Task: estimate the r²SCAN+rVV10 result for amorphous Ta77Y23 oxide (remark: a learned potential made the glass).
Answer: mean Born charge (O) -2.43 e, mean Born charge (Ta) 5.95 e and mean Born charge (Y) 4.16 e

Task: estimate the HSE06+BSE result for monoclinic lithium metazirconate (#15).
Answer: binding energy of the lowest direct exciton 1.317 eV, energy of the lowest bright exciton 5.067 eV and refractive index at 589 nm with excitons 1.941

Task: estimate the r²SCAN result for BiInO3 (C2/c).
Answer: bulk over shear modulus 1.92, longitudinal sound speed 4.15 km/s, transverse sound speed 2.30 km/s, mean sound speed 2.56 km/s, Debye temperature 312 K and minimum lattice thermal conductivity 0.81 W/(m K)

Q: What does HSE06 give for monoclinic Rb3CaV2O8 (#12)?
A: The computed band gap is 2.30 eV.

Task: estimate the r²SCAN result for TaAu3Zn2 (P4/mmm).
Answer: colour CIELAB (L*) 77, colour CIELAB (a*) 6, colour CIELAB (b*) 5 and colour CIELAB (C*) 8

Q: What does MACE-MPA-0+D3(BJ) (machine-learned potential) give for rhombohedral carbon oxysulfide (#160)?
A: The elastic constant C44 is 1.93 GPa and the Poisson's ratio (Hill average) is 0.336.

Q: What does r²SCAN+U give for triclinic FeIrO5 (#2)?
A: The sizes of spin moments (with spin-orbit coupling, Fe) is 3.78 μB and the net spin moment (with spin-orbit coupling) is 3.65 μB per formula unit.

Task: estimate the r²SCAN result for BaRh2Ge2 (P21/c).
Answer: volume 21.8 Å³ per atom

Q: What does r²SCAN give for Pb4ZrTi3O12 (I4mm)?
A: The powder d is 15.3 pm/V, the largest d with pump and harmonic polarised alike is 18.0 pm/V and the Miller ratio is 0.128 pm/V.

Task: estimate the r²SCAN+rVV10 result for PdTeSe (P21/c) (+1.6% uniaxial strain along [010], other dimensions held).
Answer: lowest optical phonon at the zone centre (negative if imaginary) 41.16 cm⁻¹

Task: estimate the r²SCAN result for tetragonal Zn2Sc2Zr (#139) (keeping the Mg2Sc2Zr lattice).
Answer: resistivity from phonons at 300 K (in the basal plane) 70.16 μΩ cm, resistivity from phonons at 300 K (along c) 135.2 μΩ cm, electron-phonon coupling constant λ 0.797 and electrons' mean free path at 300 K 2.369 nm

Q: What does r²SCAN give for tetragonal Hf2PtAg3 (#99)?
A: The resistivity times mean free path along worst axis is 67.1 ×10⁻¹⁶ Ω m².

Task: estimate the r²SCAN+rVV10 result for monoclinic C6H10Cl2N2 (#15).
Answer: energy above hull 163 meV/atom, cohesive energy 4.38 eV/atom and density 1.49 g/cm³

Task: estimate the r²SCAN+U and HSE06 result for cubic Cs2KMoF6 (#225).
Answer: electronic permittivity 2.24, ionic permittivity 4.96, refractive index 1.50, birefringence 0.000, reflectance below the gap 0.039 and electronic polarisability 13.7 Å³ per formula unit

Q: What does r²SCAN+U+rVV10 give for trigonal Cs3KMn2Cl8 (#164)?
A: The mean Bader basin volume (Cs) is 41.1 Å³, the mean Bader basin volume (K) is 18.9 Å³, the mean Bader basin volume (Mn) is 14.1 Å³ and the mean Bader basin volume (Cl) is 37.6 Å³.

Task: estimate the r²SCAN result for monoclinic Y(OH)Se (#11).
Answer: bulk modulus 66 GPa